1. indium sesquiselenide (In2Se3) [Imm2]: r2SCAN + spin-orbit coupling (remark: The undoped crystal's own electrons and holes change the coefficient by 10 μV/K or more up to 10¹⁸ per cm³ at 600 K and up to 10¹⁹ at 900 K, and the second set's often at heavier doping and lower temperature too. Those values, of which some even have their sign reversed, hang on the gap, and on giving electrons and holes the same relaxation time. r2SCAN usually makes a gap too narrow. HSE06 gives these bands a gap of 1.14 eV) Seebeck tensor component S_aa at 600 K without doping -191 uV/K, Seebeck tensor component S_aa at 900 K without doping -114 uV/K, S_b (undoped, 600 K) -590 uV/K, S_b (undoped, 900 K) -415 uV/K, Seebeck coefficient S_c of the undoped material at 600 K -492 uV/K, Seebeck coefficient S_c of the undoped material at 900 K -346 uV/K